Simulation summary

[r²SCAN] cubic IrMgRhV (F-43m): states at the Fermi level = 0.89 per eV per atom
[r²SCAN] ZrNi2B2 (Cmc21): states at the Fermi level = 0.58 per eV per atom
[r²SCAN] tetragonal MnMoRh2 (I4/mmm): states at the Fermi level = 0.80 per eV per atom
[r²SCAN] hexagonal Rh6ScZr (P63/mmc): states at the Fermi level = 0.97 per eV per atom
[r²SCAN] monoclinic IrLuO6Sr2 (P21/c): states at the Fermi level = 0.32 per eV per atom
[r²SCAN] Pd3Sn (Pmmn): states at the Fermi level = 0.36 per eV per atom
[r²SCAN] B2 RuZr: states at the Fermi level = 0.23 per eV per atom
[r²SCAN] cubic Ir2NTi4 (Fd-3m): states at the Fermi level = 0.92 per eV per atom
[r²SCAN] tetragonal Rh5TiZn4 (P4/mmm): states at the Fermi level = 0.38 per eV per atom
[r²SCAN] orthorhombic Al9Pt2Y3 (Immm): states at the Fermi level = 0.33 per eV per atom
[r²SCAN] Hf3CoIn (P21/m): states at the Fermi level = 0.70 per eV per atom
[r²SCAN] hexagonal B4HfTi (P6/mmm): states at the Fermi level = 0.11 per eV per atom
[r²SCAN] monoclinic GeSb2Sc6Se3 (C2/m): states at the Fermi level = 0.35 per eV per atom
[r²SCAN] orthorhombic MoTa3 (Cmmm): states at the Fermi level = 0.96 per eV per atom
[r²SCAN] μ-Co6Ta7: states at the Fermi level = 0.94 per eV per atom
[r²SCAN] tetragonal AuCuMn (I4mm): states at the Fermi level = 0.27 per eV per atom
[r²SCAN] cubic HfIrMgZn (F-43m): states at the Fermi level = 0.51 per eV per atom
[r²SCAN] tetragonal CuScZr4 (P4/mmm): states at the Fermi level = 0.99 per eV per atom
[r²SCAN] tetragonal CoGa2MnRh4 (P4/mmm): states at the Fermi level = 0.26 per eV per atom
[r²SCAN] monoclinic Co2In4SnZr4 (P2/m): states at the Fermi level = 0.28 per eV per atom
[r²SCAN] monoclinic In3Pt2Y2 (C2/m): states at the Fermi level = 0.71 per eV per atom
[r²SCAN] cubic NbV (Pm-3m): states at the Fermi level = 1.57 per eV per atom
[r²SCAN] Pd2CuZn3Al3 (P-62m): states at the Fermi level = 0.25 per eV per atom
[r²SCAN] cubic Nb6RuZn (Pm-3): states at the Fermi level = 0.56 per eV per atom